Computed values

Formula  Symmetry  Theory  Result
InB3N4  C2/m  r²SCAN+D3(BJ)  conventional cell volume 333.0 Å³; number of atoms in the cell 32
Ag6Mg4SrBa  P6/mmm  PET-OMAD-S (machine-learned potential)  volume of the conventional unit cell 272.2 Å³; number of formula units Z 1
InMn4Nb  F-43m  PBEsol  unit cell volume 312.2 Å³; number of formula units Z 4
AlInCl4  Pnna  r²SCAN+rVV10  unit-cell volume 680.4 Å³; number of atoms in the cell 24; volume per atom 28.35 Å³
ZrTiO4  P2_1/c  LDA  conventional cell volume 134.7 Å³; number of atoms in the cell 12; volume per atom 11.23 Å³
full-Heusler Pd2LiGe  -  BLYP  cell volume V 239.2 Å³; number of atoms in the cell 16
β-Ge3N4  -  PBEsol  unit cell volume (Z = 2) 173.0 Å³
CaBaH2N2  I4_1md  r2SCAN  unit cell volume 352.8 Å³; number of atoms in the cell 24
GaAlIn2As2Sb2  Pm  B3LYP  unit cell volume 239.6 Å³; number of formula units Z 1
AlGa2N3  I-4m2  r2SCAN  unit cell volume (12 atoms) 132.8 Å³
MoWS4  P-6m2  PET-OMat-S+D3(BJ) (machine-learned potential)  cell volume (6 atoms) 105.3 Å³
CuYP2  P4/nmm  r2SCAN  unit-cell volume (Z = 2) 135.0 Å³; volume per atom 16.87 Å³